First-principles data

According to r2SCAN, LuO24Y15 (C2, no. 5) (at 300 K) has a 50% quantile of the κL-weighted phonon frequency distribution of 59 cm⁻¹ and a 90% quantile of the κL-weighted phonon frequency distribution of 123 cm⁻¹. According to r2SCAN, AuCaGe (Imm2, no. 44) has an unscreened Drude ħω_p of 3.42 eV, a lowest unscreened intraband plasma energy over electric-field directions of 3.18 eV, a lowest plasmon energy ħω_pl of 11.96 eV, a solar energy absorption of an opaque layer of 52 %, a luminous transmittance T_lum for a 10 nm thin film of 21 % and a width of the energy range where the principal components of Re ε differ in sign of 0.00 eV. According to r2SCAN, Bi2O6Sr (P-31m, no. 162) has an elastic shear modulus of 38 GPa and a Young's modulus E of 98 GPa. According to DD-r2SCANH with spin-orbit coupling, chalcopyrite As2SiZn (I-42d, no. 122) has a calculated Eg of 1.75 eV. When it is measured, the band gap is 1.7 eV (chalcopyrite, 298 K).